Calculated properties

crystal  space group  system  functional  result
AgTaO(SeO3)2  Cmcm, no. 63  negative charge carriers (e⁻)  r2SCAN + SOC  thermopower at 900 K for a doping level of 1e+18 cm⁻³ -759 uV/K; thermopower at 900 K for a doping level of 1e+19 cm⁻³ -561 uV/K; thermopower at 900 K for a doping level of 1e+20 cm⁻³ -363 uV/K; thermopower at 900 K for a doping level of 1e+21 cm⁻³ -173 uV/K
BaLa2CoS5  I4/mcm, no. 140  (0 0 1) slab, outermost layer half a plane of S, subsurface BaCo and, on the other side, outermost layer half a plane of S, subsurface La2S  DFT (r2SCAN)  avg. surface energy γ_s 0.79 J/m²; E − E_VBM of occupied surface states 0.28 eV; mean surface stress (f_xx + f_yy)/2 (tension positive) -0.2 N/m
Li2TeCl6  P-31m, no. 162  freestanding sheet, layer count 3  SevenNet-0+D3(BJ) (machine-learned potential)  cleaving energy 0.18 J/m²
NaNdS2  R-3m, no. 166  -  DFT (r2SCAN)  phonon free energy at 50 K 31 meV/atom; phonon free energy at 100 K 27 meV/atom; phonon free energy at 200 K 9 meV/atom; phonon free energy at 298 K -20 meV/atom; phonon free energy at 600 K -153 meV/atom; phonon free energy at 1000 K -388 meV/atom